Computed values

Task: estimate the r²SCAN+rVV10 result for K3CePa2Te6 [C2/m, #12].
Answer: net magnetization 0.13 T and spin polarization at the Fermi level 97 %

Task: estimate the r²SCAN result for Np3Se5 [Pnma, #62].
Answer: net magnetization 0.62 T